Q: What does r2SCAN+rVV10 give for tetragonal ZrTe4 (P4/mcc, no. 124)?
A: The cell volume V (Z = 2) is 315.1 Å³.

Task: estimate the r2SCAN result for Hf2Fe2Be15 (R-3m).
Answer: cell volume (hexagonal axes) 546.1 Å³, number of formula units Z 3 and volume per atom 9.580 Å³

Q: What does r2SCAN give for NaBSe2 (C2/m)?
A: The unit cell volume is 425.3 Å³ and the number of atoms in the cell is 16.

Task: estimate the r2SCAN result for cubic PtCu3 (Pm-3m, no. 221).
Answer: cell volume V (Z = 1) 50.19 Å³ and volume per atom 12.55 Å³

Q: What does SevenNet-0 (machine-learned potential) give for cubic KSn2 (Fd-3m, no. 227)?
A: The unit cell volume is 783.8 Å³ and the number of formula units Z is 8.

Q: What does PET-MAD-S 1.6 (machine-learned potential) give for In3GaAs4 (Amm2)?
A: The volume of the unit cell is 454.6 Å³ and the number of atoms in the cell is 16.

Q: What does MACE-MPA-0 (machine-learned potential) give for monoclinic ZnSnSi2O7 (C2, no. 5)?
A: The unit-cell volume (Z = 2) is 258.0 Å³.

Q: What does revPBE+D3 give for grossular garnet Ca3Al2Si3O12?
A: The unit cell volume is 1672 Å³ and the number of atoms in the cell is 160.